First-principles data

We ran DFT (r2SCAN) on VTeS (#10) (no spin) (remark: doubtful: it includes the strain energy of another functional's geometry) and found that its energy relative to the ferromagnetically initialized configuration is 129.7 meV per V atom.
We ran DFT (r2SCAN) on Zr2VAl3 (#166) (spins alternating (0001) planes) (remark: doubtful: it includes the strain energy of another functional's geometry) and found that its energy relative to the ferromagnetically initialized configuration is -341.2 meV per V atom.